Calculated properties

With PBEsol, we obtain for LaIn2 (Imma) a formation energy of -0.56 eV/atom.
With r2SCAN+U, we obtain for Cu8Cr4Ge7O24 (P-3m1) a volume of 10.3 Å³/atom.
Calculations on BaFe2IrO6(O2) (P-1) with r2SCAN yield an energy above hull of 151 meV/atom, a cohesive energy of 4.83 eV/atom, a density of 6.18 g/cm³ and a formation energy with spin-orbit coupling of -1.403 eV/atom.
With r2SCAN, we obtain for Mn$_2$SnS$_4$ (Cmmm) an energy above hull of 19 meV/atom, a cohesive energy of 3.91 eV/atom, a density of 4.21 g/cm³ and a formation energy with spin-orbit coupling of -0.830 eV/atom. Experiment gives Mn2SnS4 (tetragonal) a density of 4.15 g/cm³ (calculated from X-ray cell).
Calculations on Y$_2$MnIr$_2$ (Immm) with r2SCAN yield a field gradient Vzz (Y) of -6.68 ×10²¹ V/m², a field gradient's asymmetry (Y) of 0.45, a field gradient Vzz (Mn) of 9.41 ×10²¹ V/m², a field gradient's asymmetry (Mn) of 0.51, a quadrupole coupling size (Mn) of 75.1 MHz and a highest NQR line (Mn) of 21.5 MHz.
Calculations on Cs$_2$Cu$_3$FeF$_{12}$ (P1) with r2SCAN+U yield a net magnetic moment of 0.00 μB/atom.
Calculations on KCuS (Pnma) with r2SCAN+rVV10 yield a mean electron effective mass of 0.52 m_e.
With r2SCAN+rVV10, we obtain for the (111) TiSnO$_3$ surface (P2$_1$/m) (outermost layer Sn (out of SnO), subsurface O, O, O (out of SnO) and Ti) an outer atoms move out from slab middle (Sn) of -0.23 Å.
Calculations on Hf3ZrPd2 (P4mm) with r2SCAN yield an interband ε2 (3 eV) of 16 and an interband ε2 (5 eV) of 12.
Calculations on CePd2Al2 (P4/nmm, No. 129) with r2SCAN yield a log moment slope with log volume of 0.54 and a hydrostatic bulk modulus of 101 GPa.
Calculations on NiTiTeO6 (P-31c, No. 163) with r2SCAN+U shifted to the HSE06 gap yield an onset of direct absorption at 1 per μm of 4.22 eV, a theoretical onset above band gap of 0.34 eV, an onset of direct absorption at 10 per μm of 4.44 eV, a direct absorption at 589 nm of 0.00 per μm and an efficiency of an ideal solar cell 0.5 μm thick by direct absorption of 0.0 %.
Calculations on ScMn3Ni8 (P3m1) with r2SCAN yield an electrons per atom (filled shells, Sc 3d) of 2.0, a band centre from the Fermi level (filled shells, Sc 3d) of -2.57 eV, an electrons per atom (filled shells, Mn 3d) of 5.6, a band centre from the Fermi level (filled shells, Mn 3d) of -2.95 eV, an electrons per atom (filled shells, Ni 3d) of 8.9 and a band centre from the Fermi level (filled shells, Ni 3d) of -2.22 eV.